Computed values

Hf6 In1 N1 [R$\bar{3}$]
functional: DFT (r2SCAN)
shear modulus: 61 GPa
Young's modulus: 158 GPa

O12 Ti3 Y4 [P1]
functional: DFT (r2SCAN)
shear modulus: 76 GPa
Young's modulus: 195 GPa

B3 Co2 Ta1 [Pnma]
functional: DFT (r2SCAN)
shear modulus: 193 GPa
Young's modulus: 475 GPa

Li2HfS3 [C2/m]
functional: DFT (r2SCAN)
shear modulus: 35 GPa
Young's modulus: 87 GPa

Co1 Cu1 Y3 [C2/m]
functional: DFT (r2SCAN)
shear modulus: 16.7 GPa
Young's modulus: 45.0 GPa
Poisson ratio: 0.35
density: 5.43 g/cm³
hydrostatic bulk modulus: 46.5 GPa
universal anisotropy index: 5.3

As1 Dy1 O1 Ru1 [P4/nmm]
functional: DFT (r2SCAN)
shear modulus: 53.1 GPa
Young's modulus: 139 GPa
Poisson ratio: 0.30
density: 9.07 g/cm³
hydrostatic bulk modulus: 112 GPa
universal anisotropy index: 0.95

C$_{16}$H$_{39}$NaO$_{6}$Si$_{3}$ [R3]
functional: r²SCAN+rVV10
shear modulus: 4.6 GPa
Young's modulus: 11.6 GPa
Poisson ratio: 0.27
density: 1.28 g/cm³
hydrostatic bulk modulus: 8.2 GPa
universal anisotropy index: 1.1

Au1 Ca6 Pt2 [Immm]
functional: DFT (r2SCAN)
shear modulus: 16.2 GPa
Young's modulus: 43.1 GPa
Poisson ratio: 0.34
density: 5.30 g/cm³
hydrostatic bulk modulus: 43.7 GPa
universal anisotropy index: 2.6

Cl4 V1 [P$\bar{1}$]
functional: r²SCAN+U+rVV10
shear modulus: 5.4 GPa
Young's modulus: 13.4 GPa
Poisson ratio: 0.24
density: 2.29 g/cm³
hydrostatic bulk modulus: 8.6 GPa
universal anisotropy index: 0.19

Ge1 O1 [P2$_{1}$/c]
functional: r²SCAN+rVV10
shear modulus: 25 GPa
Young's modulus: 58 GPa

C2 N8 Sc5 Th2 Zr3 [Cm]
functional: DFT (r2SCAN)
shear modulus: 116 GPa
Young's modulus: 285 GPa

GdMgNi4 [F-43m]
functional: DFT (r2SCAN)
shear modulus: 61.0 GPa
Young's modulus: 159 GPa
Poisson ratio: 0.30
density: 8.19 g/cm³
hydrostatic bulk modulus: 131 GPa
universal anisotropy index: 0.15